First-principles data

When GeNSc₂ in P6₃/mmc is calculated with hybrid DFT (HSE06), the unit cell volume is 122.0 Å³ and the number of formula units Z is 2.

When As₂Cd₄I₃ in Pa3̄ is calculated with RPBE, the unit cell volume is 2502 Å³ and the number of atoms in the cell is 72.

We ran LDA+SOC on thallium chloride (TlCl) in Cmcm and found that its unit cell volume is 215.8 Å³ and its number of formula units Z is 4.

We ran AM05 on gamma-TiAl in P4/mmm and found that its unit cell volume is 31.62 Å³ and its number of atoms in the cell is 2.

We ran r2SCAN+rVV10 on ordered SrSn₀.₅Ge₀.₅F₄ in P4mm and found that its unit cell volume (12 atoms) is 176.8 Å³.

We ran GAM on antiperovskite Mg₃NP and found that its unit cell volume is 73.15 Å³ and its number of atoms in the cell is 5.

We ran DFT (r2SCAN) on CrO₃Rb₂ in C2/c and found that its unit cell volume is 407.8 Å³ and its number of atoms in the cell is 24.

We ran DFT (r2SCAN) on Al₃N₂P₂Sb in P3m1 and found that its unit cell volume (Z = 1) is 124.7 Å³.

We ran GFN1-xTB (tight binding) on HgPb₃Te₄ in P1 (remark: doubtful) and found that its unit cell volume is 472.0 Å³, its number of atoms in the cell is 16 and its volume per atom is 29.50 Å³.

We ran DFT-PBEsol on hafnium diselenide (HfSe₂) in P2₁/c and found that its unit cell volume (12 atoms) is 268.0 Å³ and its volume per atom is 22.33 Å³.

When Ba₃GeHfO₇ in I4mm is calculated with DFT-PBEsol, the unit cell volume (24 atoms) is 353.0 Å³.

We ran DFT-PBEsol on Ru₂TiW in P4/mmm and found that its unit cell volume (Z = 1) is 57.27 Å³.

When CoNbSi₂Ti in I4̄m2 is calculated with DFT-PBE, the unit cell volume is 146.0 Å³ and the number of atoms in the cell is 10.

When BaPdAs2 in Cmcm is calculated with PET-MAD-S 1.6 (machine-learned potential), the unit cell volume is 379.1 Å³ and the number of formula units Z is 4.

When orthorhombic barium titanate is calculated with SevenNet-0+D3(BJ) (machine-learned potential), the unit cell volume is 131.3 Å³ and the number of atoms in the cell is 10.

When Sc3HfSn2N2 in P3m1 is calculated with BEEF-vdW, the unit cell volume is 136.9 Å³ and the number of formula units Z is 1.